Computed values

| crystal | symmetry | method | result |
|---|---|---|---|
| Bi4Se3O4 | Amm2 | DFT (r2SCAN) | conventional cell volume 436.3 Å³; number of formula units Z 2; volume per atom 19.83 Å³ |
| monoclinic LiSnBr3 | Cm | r²SCAN+rVV10 | conventional cell volume 296.0 Å³; number of formula units Z 2 |